First-principles data

Task: estimate the r2SCAN result for Rb4Au7Sn2 (R-3m).
Answer: imaginary part of the dielectric constant due to interband transitions at 0.5 eV 22, imaginary part of the dielectric constant due to interband transitions at 0.75 eV 12, imaginary part of the dielectric constant due to interband transitions at 1 eV 8.8, imaginary part of the dielectric constant due to interband transitions at 1.25 eV 10, imaginary part of the dielectric constant due to interband transitions at 1.5 eV 11 and imaginary part of the dielectric constant due to interband transitions at 2 eV 8.3

Q: What does r2SCAN+rVV10 give for Y6BiSe5 (C2/m, #12)?
A: The number of electrons in occupied 4d states per Y atom is 2.2, the number of electrons in occupied 6s states per Bi atom is 1.5, the barycentre of the filled part of the Bi 6s band referenced to the Fermi energy is -11.69 eV, the number of electrons in occupied 6p states per Bi atom is 3.9, the barycentre of the filled part of the Bi 6p band referenced to the Fermi energy is -2.91 eV and the number of electrons in occupied 4p states per Se atom is 4.6.

Q: What does r2SCAN give for BaSrO2 (R-3m, #166)?
A: The volume per atom is 19.2 Å³/atom.

Task: estimate the r2SCAN result for the (010) surface plane of ZrNbO4 (C2/m, #12) (ZrNbO4 termination above ZrNbO4).
Answer: surface energy per unit area 0.93 J/m^2

Q: What does PBEsol+D3(BJ) give for the (001) surface plane of KTlCl4 (I4_1/a, #88) (slab thickness = 7.5 Å)?
A: The conduction band minimum below the vacuum level is 4.79 eV.

Task: estimate the PBEsol result for CsZn2BO3Cl2 (R32, #155) (-0.5% isotropic strain within the (0001) plane).
Answer: lowest zone-center optical phonon frequency (negative if imaginary) 34.96 cm-1

Task: estimate the CAM-B3LYP result for AgGa3As2Se2 (P-4m2) (+2.4% biaxial strain in the (110) plane, other dimensions held).
Answer: calculated smallest valence-to-conduction band gap at the same k-point 2.950 eV, elastic strain energy 11.83 meV/atom and average in-plane normal stress (+ tensile, − compressive) 3.096 GPa

Task: estimate the HSE06 result for Ba2SrUO6 (Fm-3m, #225).
Answer: calculated band gap 4.23 eV

Task: estimate the HSE06 result for BaSnAs2 (I-42d, #122).
Answer: calculated band gap 0.89 eV

Q: What does r2SCAN+rVV10 give for the (110) surface plane of InAl3Sb4 (P-43m, #215) (Al2Sb2 termination above InAlSb2, from the bulk band edges)?
A: The conduction band minimum below the vacuum level is 3.85 eV.

Task: estimate the r2SCAN result for Nb6PtAu (Pm-3, #200).
Answer: electric field gradient (EFG) Vzz at niobium nuclei 7.50 ×10²¹ V/m², (Vxx − Vyy)/Vzz at the Nb site 0.41, magnitude of the Nb quadrupole coupling constant 58.1 MHz, highest Nb NQR frequency 9.54 MHz, electric field gradient (EFG) Vzz at platinum nuclei 0.00 ×10²¹ V/m² and electric field gradient (EFG) Vzz at gold nuclei 0.00 ×10²¹ V/m²

Q: What does r2SCAN give for Sc3Mg2Ag4 (P-3m1)?
A: The bulk elastic modulus is 73 GPa.